Simulation summary

We ran r2SCAN+rVV10 with HSE06 band edges on the cubic MgAu(111)/trigonal praseodymium(III) oxide (0001) interface (remark: this method failed a lab check: a barrier's change between two metals on one substrate; 4f levels left out) and found that its Schottky barrier to the conduction band is 1.63 eV and its Schottky barrier to the valence band is 3.57 eV. We ran r2SCAN+rVV10 with HSE06 band edges on a magnesium(0001) contact to monolayer zirconium nitride chloride (remark: this method failed a lab check: a barrier's change between two contacts, against spectra) and found that its Schottky barrier to the conduction band is 0.153 eV and its Schottky barrier to the valence band is 2.73 eV. We ran r2SCAN+rVV10 with HSE06 band edges on the hexagonal ruthenium(101̄0)/cubic titanium nickel tin (100) interface (remark: this method failed a lab check: a barrier's change between two metals on one substrate) and found that its Schottky barrier to the conduction band is 0.234 eV and its Schottky barrier to the valence band is 0.361 eV. We ran r2SCAN with HSE06 band edges on the titanium monosilicide/gallium nitride (0001̄) contact (remark: this method failed its lab check) and found that its Schottky barrier to the conduction band is 0.24 eV and its Schottky barrier to the valence band is 2.91 eV. When the nickel monoaluminide/3C-SiC(100) contact is calculated with r2SCAN with HSE06 band edges (remark: this method failed its lab check), the Schottky barrier to the conduction band is 0.58 eV and the Schottky barrier to the valence band is 1.64 eV. In experiments on NiAl on SiC (6H), the Schottky barrier for holes is 1.37 eV (p-type, I-V). When P4/nmm CuMnAs(001) on Pnma Sb2S3(100) is calculated with r2SCAN+rVV10 with HSE06 band edges (remark: this method failed a lab check: a barrier's change between two metals on one substrate), the Schottky barrier to the conduction band is 0.956 eV and the Schottky barrier to the valence band is 0.828 eV. When the tetragonal niobium arsenide (001)/cubic magnesium aluminate (100) interface is calculated with r2SCAN+rVV10 with HSE06 band edges (remark: this method failed a lab check: a barrier's change between two metals on one substrate), the Schottky barrier to the conduction band is 2.33 eV and the Schottky barrier to the valence band is 4.94 eV. When the hexagonal beryllium(0001)/cubic strontium titanate (110) interface is calculated with r2SCAN+rVV10 with HSE06 band edges (remark: this method failed a lab check: a barrier's change between two metals on one substrate), the Schottky barrier to the conduction band is 0.10 eV and the Schottky barrier to the valence band is 3.24 eV.